DFT results

MgSnF4 in Cmc21, #36; DFT (r2SCAN); heat of formation: -3.1 eV/atom
non-crystalline Y2O3, gold atom occupying an yttrium site, mean value for the sites sampled; hybrid DFT (HSE06) (remark: this method failed its lab check; a learned potential made the glass; the carrier often lies away from the defect); ε(+/0) − Ev: 0.98 eV; donor ionization energy (+/0): 4.22 eV
Sc5Ni2Al4 in Pbam, #55; DFT (r2SCAN); Sc 3d partial density of states at the Fermi level per eV per Sc atom: 0.77; Ni 3d partial density of states at the Fermi level per eV per Ni atom: 0.26; Al 3p partial density of states at the Fermi level per eV per Al atom: 0.33
CaAgIn in P-62m, #189; DFT (r2SCAN); average Bader volume of Ca: 14.9 Å³; average Bader volume of Ag: 28.9 Å³; average Bader volume of In: 29.4 Å³
C12H13ClO4 in P-1, #2; r²SCAN+rVV10; n-type DOS effective mass: 18 m_e; effective density of states at the conduction band edge at 300 K: 1.9e+21 per cm³; energy distance from the lowest conduction band to the next: 0.04 eV; effective mass of holes: 22 m_e; DOS effective mass m*_DOS (holes): 13 m_e; Nv at 300 K: 1.1e+21 per cm³
rock-salt HfN in Fm-3m, on the r2SCAN structure; RPA; heat of formation: -1.8 eV/atom [experimental value: formation enthalpy = -88.2 kcal/mol (B1, 298 K)]
Cs2RbWF6 in Fm-3m, #225; r²SCAN+U; dNN(W–F): 2.08 Å; dNN(Rb–F): 2.64 Å; dNN(Cs–F): 3.35 Å
Cs2CuNbSe4 in Fddd, #70; r²SCAN+rVV10; cesium electric field gradient (Vzz): -2.01 ×10²¹ V/m²; asymmetry parameter η of the Cs EFG tensor: 0.56; abs(CQ) for Cs: 0.166 MHz; highest nuclear quadrupole resonance frequency of cesium: 0.034 MHz; copper electric field gradient (Vzz): -1.20 ×10²¹ V/m²; asymmetry parameter η of the Cu EFG tensor: 0.42
La3InS6 in Cmc21, #36; r²SCAN+rVV10; heat of formation: -2.1 eV/atom
Ca3PtGa3Ge2 in P-62m, #189; DFT (r2SCAN); calcium electric field gradient (Vzz): -0.79 ×10²¹ V/m²; asymmetry parameter η of the Ca EFG tensor: 0.40; abs(CQ) for Ca: 0.782 MHz; highest nuclear quadrupole resonance frequency of calcium: 0.165 MHz; gallium electric field gradient (Vzz): -6.84 ×10²¹ V/m²; asymmetry parameter η of the Ga EFG tensor: 0.33
TaS5 in P21/m, electrons; HSE06 + SOC; absolute Seebeck coefficient S(T = 900 K) at doping level N = 1e+18 cm⁻³: -15 uV/K; absolute Seebeck coefficient S(T = 900 K) at doping level N = 1e+19 cm⁻³: -15 uV/K; absolute Seebeck coefficient S(T = 900 K) at doping level N = 1e+20 cm⁻³: -15 uV/K; absolute Seebeck coefficient S(T = 900 K) at doping level N = 1e+21 cm⁻³: -9 uV/K
IrAl6Si2 in P-62m, #189; rSCAN; DOS near EF (about ±0.2 eV): 0.179 states/eV per atom
Ca2Ni2Zn in Immm; DFT (r2SCAN); heat of formation: -0.2 eV/atom
vertical MgAl2Se4/MoTeS heterostructure of monolayers; r²SCAN+rVV10 with HSE06 band edges (remark: this method failed a lab check: barrier for holes); valence band step from MgAl2Se4 to MoTeS: -0.822 eV
W2Pt4CuNi in P4/nmm, #129; MACE-MPA-0 (machine-learned potential); elastic tensor component C44: 120.8 GPa; polycrystalline Poisson's ratio ν (Hill average): 0.338; isotropic aggregate VP: 4.848 km s⁻¹; transverse elastic wave velocity in the polycrystal: 2.401 km s⁻¹; Debye temperature from elastic constants: 329.1 K
RuIr in P-6m2, #187; RPA@r²SCAN; heat of formation: -0.1 eV/atom
Pt3S2Te2Se2, nanosheet, in-plane strain: +2%, biaxial; PBE0@PBE; theoretical bandgap: 2.1 eV
Zn2SiS4 in I-42m, #121, absolute temperature 300 K; DFT (r2SCAN); force from third-order IFCs as % of that from second-order IFCs at classical thermal displacements: 17; 4ph percentage of the scattering rate of heat-carrying modes: 11; percentage of lattice thermal conductivity from wave-like tunnelling: 1
LiTlZrSe3 in P21/m; r²SCAN+rVV10; theoretical smallest same-k valence-to-conduction gap with SOC: 0.99 eV
Mg2SnGeP4 in I-4, #82; DFT (PBEsol); heat of formation: -0.3 eV/atom
Ba2SrO3 in Immm, #71, lanthanum atom occupying a strontium lattice site; r²SCAN with HSE06 band edges (remark: further charges may be stable); ε(+/0) − Ev: 3.54 eV; donor ionization energy (+/0): 0.00 eV
TlAgCeF6 in P-31c, #163; DFT (r2SCAN); volume: 21 A^3/atom
AgFe(CO3)2 in R-3, #148; r²SCAN+U (remark: without LO-TO splitting); ω_max(Γ): 1392 cm-1
MnBr2 in P-3m1, #164; r²SCAN+U+rVV10 and HSE06; frequency of the highest polar LO mode: 238 cm-1